First-principles data

BEEF-vdW gives Ni3Ge (P63/mmc) a cell volume of 92.70 Å³ and a number of formula units Z of 2.

PBE gives InGaSb₂ (P3m1) a volume of the conventional unit cell (4 atoms) of 133.1 Å³.